Simulation summary

Pb1 Si1 (I-4m2, No. 119) by rSCAN -> volume of the unit cell 96.75 Å³, number of formula units Z 2